| crystal | symmetry | system | theory | remark | result | experiment |
|---|---|---|---|---|---|---|
| MgNb2O6(100)/ferroelectric orthorhombic HfO2(210) stack | - | - | r²SCAN+rVV10 with HSE06 band edges | - | valence offset (film less substrate) -0.488 eV; conduction offset (film less substrate) -1.35 eV | - |
| Y3Ru2Ga | P4/mmm | - | r2SCAN meta-GGA | - | states at the Fermi level 0.52 per eV per atom | - |
| SrAg2Te2 | C2/c | - | r²SCAN-L | - | electron effective mass 0.23 electron masses | - |
| TiCo2Pd | P4/mmm | - | r2SCAN meta-GGA | - | unscreened plasma energy of free electrons 3.93 eV; least unscreened plasma energy over polarisations 3.86 eV; lowest plasmon 11.11 eV; sunlight absorbed by an opaque piece 40 %; daylight through a 10 nm film 8 %; width of hyperbolic range 0.00 eV | - |
| AgSnF5 | C2/c | - | r2SCAN meta-GGA | has imaginary modes | static dielectric constant 6.1 | - |
| La6RuAg5 | Cmmm | - | r2SCAN meta-GGA | - | nearest neighbours (La–Ru) 3.06 Å; nearest neighbours (La–Ag) 3.15 Å | - |
| MgGe2O5 | Cmcm | - | r2SCAN meta-GGA | - | lattice thermal conductivity in its best direction at 300 K by the Boltzmann equation in r2SCAN 7.16 W/(m K) | - |
| TiN(001) on a ZrO2(111) (baddeleyite type) substrate | - | - | r²SCAN+rVV10 with HSE06 band edges | - | electron barrier 0.696 eV | TiN on ZrO2: Schottky barrier for electrons 2 eV (film, in ZrO2/SrO/ZrO2 capacitor stack, approximate, internal photoemission) |
| RbPN2 | C2/c | - | r2SCAN meta-GGA | - | distance to the next valence band 1.34 eV | - |
| RbGdW2O8 | C2/c | at 300 K | r2SCAN meta-GGA | - | cubic forces at classical thermal displacements percent of harmonic 15; four phonon percent of heat carrying phonons scattering 7; tunnelling percent of conductivity 10 | - |
| gray arsenic | - | ε_[11-20] = -3%, uniaxial | rVV10 | - | lowest optical phonon at the zone centre (negative if imaginary) 182.7 cm⁻¹ | - |
| NaAlO2 | Pna21 | - | r²SCAN+rVV10 | - | shear modulus 46 GPa; Young's modulus 117 GPa | - |
| MgHfPd2Cu2Al2 | P-4m2 | - | r2SCAN meta-GGA | - | absorption of a small sphere in water (400 to 700 nm) 20 μm²/μm³; absorption of a small sphere in water (700 to 1350 nm) 6.2 μm²/μm³ | - |
| Zr6Sn2C | P21/c | - | r2SCAN meta-GGA | - | shear modulus 49 GPa; Young's modulus 127 GPa | - |
| Rh2Pd3Pt2 | P-1 | - | r2SCAN meta-GGA | - | resistivity times mean free path along worst axis 8.95 ×10⁻¹⁶ Ω m²; spin polarisation of current -14 % | - |
| CdThF6 | Fm-3m | on the lattice of CaThF6 | GGA-PBEsol | - | lowest optical phonon at the zone centre (negative if imaginary) 48.60 cm⁻¹; mean electronic relative permittivity 2.075; long-wavelength refractive index (mean over directions) 1.440; birefringence (extraordinary less ordinary index) 0.000 | - |
| L21 Co2NbAl | - | - | r2SCAN meta-GGA | - | nearest neighbours (Co–Al) 2.57 Å; nearest neighbours (Co–Nb) 2.57 Å | - |
| Na3TiF8 | Cmcm | - | r2SCAN meta-GGA | - | field gradient Vzz (Ti) -1.45 ×10²¹ V/m²; field gradient's asymmetry (Ti) 0.82; quadrupole coupling size (Ti) 8.66 MHz; highest NQR line (Ti) 1.72 MHz | - |
| Hf2ZrO3 | P-62m | - | r2SCAN meta-GGA | - | formation energy -2.84 eV per atom | - |
| LiCa2NpN4 | I4/mmm | - | r²SCAN shifted to the HSE06 gap | - | calculated onset above band gap 0.36 eV; onset of direct absorption at 10 per μm 1.62 eV; direct absorption at 589 nm 13 per μm; efficiency of an ideal solar cell 0.5 μm thick by direct absorption 22.7 % | - |
| C14H16B2FeO4 | C2/m | - | r²SCAN+rVV10 | - | electron mass (at 2° from the normal to the ab plane) 1.4 m_e; electron mass (at 2° from a) 8.0 m_e | - |
| Cr2(PO4)I | P21/c | - | r²SCAN+U shifted to the HSE06 gap | - | refractive index at long wavelengths 1.93; electronic permittivity 3.73; refractive index at 589 nm 1.98; birefringence at long wavelengths 0.095; birefringence at 589 nm 0.116; Abbe number 25 | - |
| Cs5AsP4S12 | P42/m | - | r²SCAN+rVV10 | - | calculated band gap 2.52 eV | - |
| CaAl2O(BO3)2 | R-3c | - | r2SCAN meta-GGA | - | shear modulus 39.7 GPa; Young's modulus 106 GPa; Poisson ratio 0.34; density 2.41 g/cm³; hydrostatic bulk modulus 109 GPa; universal anisotropy index 2.3 | - |